Simulation summary

Within r2SCAN meta-GGA, Co$_2$InNp$_2$ (#127) is found to have a conventional cell volume of 193.7 Å³ and a number of formula units Z of 2.
Within DFT-LDA, Al$_3$AsGa$_2$P$_4$ (#44) is found to have a conventional cell volume of 407.9 Å³ and a number of formula units Z of 2.
Rh$_{12}$SnTi$_3$ (#123) was studied in r2SCAN meta-GGA, where its conventional cell volume equals 227.8 Å³ and its number of formula units Z equals 1.
Within DFT-LDA, Fe2InGe (Fm-3m) (remark: not the ground state; doubtful) is found to have a unit-cell volume (Z = 4) of 202.7 Å³.
GeHfTi (#129) was studied in r2SCAN meta-GGA, where its unit cell volume (Z = 2) equals 105.7 Å³.
B$_2$CoIrSr (#119) was studied in HSE06 hybrid DFT, where its cell volume equals 151.2 Å³ and its number of formula units Z equals 2.
Within r2SCAN meta-GGA, IrMg (#12) is found to have a cell volume V (8 atoms) of 122.8 Å³ and a volume per atom of 15.35 Å³.
AgCl$_4$Sc (#13) was studied in r²SCAN+D4, where its cell volume V equals 287.8 Å³, its number of formula units Z equals 2 and its volume per atom equals 23.98 Å³.
Br$_5$Pu$_2$Rb (#140) was studied in r²SCAN+rVV10, where its volume of the unit cell (Z = 4) equals 972.5 Å³.
ordered Sr$_{0.5}$Ca$_{0.5}$Cu$_2$O$_3$ (#11) was studied in r2SCAN meta-GGA, where its unit cell volume (24 atoms) equals 314.8 Å³.
Within r²SCAN+rVV10, 3R-MoS$_2$ is found to have a cell volume (hexagonal axes) of 162.0 Å³ and a number of formula units Z of 3.
zinc-blende SiGe (F-43m) was studied in DFT-LDA, where its unit cell volume equals 168.8 Å³ and its number of formula units Z equals 4.
HfO$_8$Sn$_2$V (#71) was studied in HISS, where its conventional cell volume (24 atoms) equals 273.7 Å³.
Within DFT (PBEsol), HfO$_3$Pb (#46) is found to have a unit-cell volume of 298.3 Å³ and a number of formula units Z of 4.
NTiV (#156) was studied in DFT (PBEsol), where its cell volume equals 33.25 Å³, its number of formula units Z equals 1 and its volume per atom equals 11.08 Å³.
In3P2As (I-4m2) was studied in GFN1-xTB (tight binding), where its volume of the conventional unit cell (Z = 2) equals 324.6 Å³.
BaGa$_2$Se$_4$ (#66) was studied in r2SCAN meta-GGA, where its cell volume (28 atoms) equals 823.4 Å³.
Mg$_5$PrPt$_3$ (#38) was studied in DFT (PBEsol), where its cell volume V equals 354.8 Å³ and its number of formula units Z equals 2.
S$_4$SnTi (#10) was studied in PBE+D3(BJ), where its unit cell volume equals 123.0 Å³, its number of formula units Z equals 1 and its volume per atom equals 20.49 Å³.
ordered SrSe$_{0.25}$Te$_{0.75}$ (#65) was studied in PET-MAD-S 1.6 (machine-learned potential), where its volume of the unit cell (16 atoms) equals 571.6 Å³.
MgSnN2 (P3m1) was studied in r2SCAN meta-GGA, where its volume of the unit cell equals 56.13 Å³, its number of atoms in the cell equals 4 and its volume per atom equals 14.03 Å³.
Within r2SCAN meta-GGA, Ca$_2$O$_6$WZn (#12) is found to have a conventional cell volume of 234.8 Å³ and a number of atoms in the cell of 20.
Li3PTe4 (I-42m) was studied in r2SCAN meta-GGA, where its unit-cell volume (Z = 2) equals 476.7 Å³.
Within r²SCAN+rVV10, SbScZr$_2$ (#63) is found to have a volume of the unit cell of 371.5 Å³, a number of atoms in the cell of 16 and a volume per atom of 23.22 Å³.